Calculated properties

Compound & Space group & System & Theory & Remark & Result \\
\hline
Sr$_{3}$Co$_{3}$N$_{5}$ & #2 & - & r²SCAN & - & energy above hull (E$_{hull}$) 82 meV per atom; atomization energy per atom 4.39 eV atom⁻¹; DOS at the Fermi level 0.29 per eV per atom; unenhanced Sommerfeld coefficient γ 7.4 mJ/(mol K²); ρ$_{calc}$ 5.37 g cm⁻³ \\
Ti$_{5}$Ta$_{2}$Nb$_{4}$ & #12 & - & r²SCAN & - & energy above hull (E$_{hull}$) 65 meV per atom; atomization energy per atom 5.85 eV atom⁻¹; DOS at the Fermi level 1.45 per eV per atom; unenhanced Sommerfeld coefficient γ 37.6 mJ/(mol K²); ρ$_{calc}$ 8.28 g cm⁻³; formation energy per atom including spin-orbit coupling 0.061 eV atom⁻¹ \\
Ca2Ni2Zn & Immm & - & PBEsol+DMFT & - & Sommerfeld coefficient γ 7.430 mJ/(mol K²) \\
Mg2AlO2(BO3) & Pbam & - & r²SCAN & - & C$_{V}$,m at 50 K 4.5 J/(mol K); C$_{V}$,m at 100 K 30.6 J/(mol K); C$_{V}$,m at 200 K 99.0 J/(mol K); C$_{V}$,m at 298 K 141.3 J/(mol K); C$_{V}$,m at 600 K 193.5 J/(mol K); C$_{V}$,m at 1000 K 212.4 J/(mol K) \\
LaRhIrSb$_{2}$ & #129 & - & r²SCAN & - & energy above hull (E$_{hull}$) 0.0 meV per atom; atomization energy per atom 5.19 eV atom⁻¹; DOS at the Fermi level 0.59 per eV per atom; unenhanced Sommerfeld coefficient γ 6.90 mJ/(mol K²); ρ$_{calc}$ 10.26 g cm⁻³; formation energy per atom including spin-orbit coupling -0.861 eV atom⁻¹ \\
Y$_{3}$InO & #221 & - & PBEsol & - & lowest optical-branch frequency at the BZ center (negative for an imaginary mode) 114.2 cm^-1; mean linear expansion coefficient α at 300 K 11.25 ppm/°C; Grüneisen parameter at 300 K 1.633; Cp (300 K) 119.30 J/(mol K); standard entropy at 298.15 K 168.45 J/(mol K) \\
YBi$_{2}$ & #62 & - & r2SCAN+rVV10 & - & energy above hull (E$_{hull}$) 80 meV per atom; atomization energy per atom 3.83 eV atom⁻¹; DOS at the Fermi level 0.53 per eV per atom; unenhanced Sommerfeld coefficient γ 3.72 mJ/(mol K²); ρ$_{calc}$ 9.40 g cm⁻³; formation energy per atom including spin-orbit coupling -0.680 eV atom⁻¹ \\
TiCr2AlC2 & P63/mmc & at 5 GPa & PBEsol+DMFT & - & Sommerfeld coefficient γ 15.288 mJ/(mol K²) \\
Hf2ZrNi & P4/mmm & - & r²SCAN & - & energy above hull (E$_{hull}$) 74 meV per atom; atomization energy per atom 5.95 eV atom⁻¹; DOS at the Fermi level 0.88 per eV per atom; unenhanced Sommerfeld coefficient γ 8.24 mJ/(mol K²); ρ$_{calc}$ 11.05 g cm⁻³; formation energy per atom including spin-orbit coupling -0.192 eV atom⁻¹ \\
Ta$_{4}$Nb$_{3}$ & #166 & - & r²SCAN & - & energy above hull (E$_{hull}$) 9 meV per atom; atomization energy per atom 7.30 eV atom⁻¹; DOS at the Fermi level 1.26 per eV per atom; unenhanced Sommerfeld coefficient γ 20.79 mJ/(mol K²); ρ$_{calc}$ 13.19 g cm⁻³; formation energy per atom including spin-orbit coupling -0.001 eV atom⁻¹ \\
amorphous Ge5Te55Se40 & - & - & r2SCAN+rVV10 & a learned potential made the glass & vibrational entropy at 300 K 5.80 k_B per atom; zero-point vibrational energy (ZPVE) 19.9 meV per atom \\
PbGaO(BO$_{3}$) & #62 & - & r²SCAN & - & C$_{V}$,m at 50 K 24.5 J/(mol K); C$_{V}$,m at 100 K 53.9 J/(mol K); C$_{V}$,m at 200 K 94.5 J/(mol K); C$_{V}$,m at 298 K 119.7 J/(mol K); C$_{V}$,m at 600 K 152.6 J/(mol K); C$_{V}$,m at 1000 K 165.9 J/(mol K) \\